r2SCAN run on ScIn(AsO4)2 (space group I-4m2, tetragonal), at a temperature of 600 K finished: lattice thermal conductivity = 3.5 W/m-K, monoisotopic lattice thermal conductivity = 3.5 W/m-K, phonon thermal conductivity κph in grains of size 100 nm = 3.0 W/m-K, thermal diffusivity due to phonons = 1.1 mm²/s, isochoric volumetric heat capacity = 3.17 MJ/(m³ K), heat-capacity-weighted mean anharmonic linewidth relative to frequency (%) = 4.4
r2SCAN run on Sr2Ir3CuGe4 (space group P-4m2) finished: electric field gradient Vzz at Sr = 2.74 ×10²¹ V/m², EFG asymmetry (Sr) = 0.71, Sr quadrupolar coupling constant CQ (absolute value) = 20.2 MHz, max. NQR freq. (Sr) = 3.22 MHz, electric field gradient Vzz at Cu = 3.83 ×10²¹ V/m², EFG asymmetry (Cu) = 0.00
r2SCAN run on BaIrAsF (space group P4/nmm, tetragonal) finished: unscreened intraband plasma energy = 3.03 eV, lowest of the three principal unscreened plasma energies = 0.26 eV, ħω of the lowest plasmon = 11.74 eV, interband transition threshold = 0.38 eV, solar absorptance of an opaque sample = 67 %, visible light transmittance of a 10 nm film = 49 %
r2SCAN run on PtCuAg (space group I4mm, tetragonal) finished: platinum 5d occupation number per atom = 9.2, centre of gravity of the occupied Pt 5d states with respect to the Fermi energy = -2.80 eV, copper 3d occupation number per atom = 9.8, centre of gravity of the occupied Cu 3d states with respect to the Fermi energy = -2.42 eV, silver 4d occupation number per atom = 9.8, centre of gravity of the occupied Ag 4d states with respect to the Fermi energy = -4.74 eV
r2SCAN run on Mg2Ta2O7 (space group Fd-3m, cubic) finished: ρ_calc = 6.571 g/cm3, avg. NN distance rNN = 2.022 Å, unit cell dimension a = 10.18 Å, mean bond length between the Mg site and its 2 nearest neighbours = 2.205 Å
HSE06+D3 run on cobaltous bromide (space group P-3m1, trigonal) (remark: D3 may have made this false; near a switch in D3) finished: C44 = 7.6 GPa
r2SCAN + SOC run on LiInCr4S8 (space group F-43m, cubic) finished: orbital magnetic moment of chromium with spins along the a axis = -0.019 μB
r2SCAN run on Hf3Fe2Cu (space group P4/mmm) finished: absolute local spin moment on Fe including SOC = 1.41 μB